{"compound": "Sc₅Ru₃", "space_group": "P6₃/mcm, #193", "method": "DFT (PBEsol)", "magnetic moment [μB/formula unit]": 0.00}
{"compound": "Lu₂NiO₄", "space_group": "P1̄, #2", "method": "r2SCAN+U", "remark": "the magnetic order is undecided", "net magnetic moment [μB per formula unit]": 2.00}
{"compound": "Hf₂Nb₃Ir₃", "space_group": "P6₃/mcm, #193", "method": "r2SCAN meta-GGA", "magnetic moment [μB/formula unit]": 0.00}
{"compound": "(CH₃OCl)(HCl)", "space_group": "P2₁, #4", "method": "r2SCAN+D4", "magnetic moment [μB/formula unit]": 0.00}
{"compound": "YTiGe", "space_group": "I4/mmm", "method": "HSE12", "magnetic moment per formula unit [μB]": 1.99}
{"compound": "Mg31PoTe24S8", "space_group": "Cm", "method": "HSEsol", "total magnetic moment [μB per formula unit]": 0.00}
{"compound": "HfZrCuP₂", "space_group": "P3̄m1, #164", "method": "r2SCAN meta-GGA", "magnetic moment per formula unit [μB]": 0.00}
{"compound": "Zr3MoO8", "space_group": "I-42m", "method": "r2SCAN meta-GGA", "total magnetic moment per formula unit [μB]": 0.00}
{"compound": "Ti₂Co", "space_group": "I4/mmm, #139", "method": "OFR2", "total magnetic moment per formula unit [μB]": 0.43}
{"compound": "B2 TaRu", "space_group": "Pm3̄m, #221", "method": "r2SCAN meta-GGA", "net moment per formula unit [μB]": 0.5}
{"compound": "Ba₃Te₂O₉", "space_group": "P6₃/mmc, #194", "method": "r2SCAN+rVV10", "magnetic moment [μB/formula unit]": 0.00}
{"compound": "Ba₂In₂Si₃O₁₀S", "space_group": "Pca2₁, #29", "method": "r2SCAN meta-GGA", "total magnetic moment per formula unit [μB]": 0.00}
{"compound": "KLiSrH₄", "space_group": "I4mm, #107", "method": "r2SCAN meta-GGA", "magnetic moment [μB per formula unit]": 0.00}
{"compound": "Zn₂VAs₂O₉", "space_group": "I4cm, #108", "method": "r2SCAN meta-GGA", "total magnetic moment [μB/formula unit]": 0.00}
{"compound": "Mn₃Fe₃Ge₂", "space_group": "P6̄m2, #187", "method": "DFT (PBE)", "total magnetic moment per formula unit [μB]": 10.50}
{"compound": "PuBr₅Cl", "space_group": "Cm, #8", "method": "r2SCAN+rVV10", "net magnetic moment per formula unit [μB]": 0.00}
{"compound": "ZrAl3-type MnPd₃", "method": "vdW-DF-C09", "remark": "not the ground state", "total spin moment per formula unit [μB]": 4.52}
{"compound": "In7Te", "space_group": "Fm-3m", "method": "r2SCAN+rVV10", "net moment per formula unit [μB]": 0.00}
{"compound": "Pt3Ga", "space_group": "I-4", "method": "r2SCAN meta-GGA", "net magnetic moment [μB/formula unit]": 0.00}
{"compound": "FePt₆Al", "space_group": "P4/mmm, #123", "method": "r2SCAN meta-GGA", "net magnetic moment [μB/formula unit]": 0.00}
{"compound": "LuV₆S₈", "space_group": "P2/m, #10", "method": "r2SCAN meta-GGA", "magnetic moment [μB/formula unit]": 0.00}
{"compound": "CrNi₅", "space_group": "Cmmm, #65", "method": "SOGGA", "magnetic moment [μB per formula unit]": 1.44}
{"compound": "RbMnBi", "space_group": "P4/nmm, #129", "method": "DFT-LDA", "remark": "not the ground state", "total magnetic moment [μB per formula unit]": 4.26}
{"compound": "IrHgIn₃", "space_group": "Pm3̄m, #221", "method": "r2SCAN meta-GGA", "total magnetic moment [μB/formula unit]": 0.00}